First-principles data

| formula | space group | method | result |
|---|---|---|---|
| HfV3Ga2C2 | P3m1 | HSE06 | cell volume V 101.6 Å³; number of atoms in the cell 8 |
| GaZr2(PO4)3 | R-3c | r2SCAN | unit cell volume (hexagonal axes, 108 atoms) 1595 Å³ |